PdRhS2I2 (C2/m) by r2SCAN+rVV10 → unit cell volume 590.9 Å³, number of atoms in the cell 24
HfCoNiSi2 (I-4m2) by DFT (r2SCAN) → unit cell volume (Z = 2) 131.6 Å³
Ca<sub>4</sub>ZnCu<sub>5</sub>Al<sub>2</sub> (Amm2, #38) by DFT (PBEsol) → unit cell volume (24 atoms) 428.6 Å³, volume per atom 17.86 Å³
Mg<sub>2</sub>NiScPO<sub>3</sub> (P4/nmm, #129) by DFT (r2SCAN) → unit cell volume 212.2 Å³, number of atoms in the cell 16